Ca₃Pt₂Ga₂ (Pbcm) by r²SCAN -> worst-axis ρ0λ 81.1 ×10⁻¹⁶ Ω m²
La₈RuAg₂ (C2/m) by r²SCAN -> worst-axis ρ0λ 34.0 ×10⁻¹⁶ Ω m²
La₆RhIrPt₂ (R3) by r²SCAN -> worst-axis ρ0λ 33.5 ×10⁻¹⁶ Ω m²
ZnGaAl₂ (P4/mmm) by r²SCAN -> worst-axis ρ0λ 5.98 ×10⁻¹⁶ Ω m²
PrAuBi₂ (P4/nmm) by r²SCAN+rVV10 -> worst-axis ρ0λ 32.8 ×10⁻¹⁶ Ω m²
Ba₂LaPd₄Sn₃ (P4̄m2) by r²SCAN -> worst-axis ρ0λ 106 ×10⁻¹⁶ Ω m²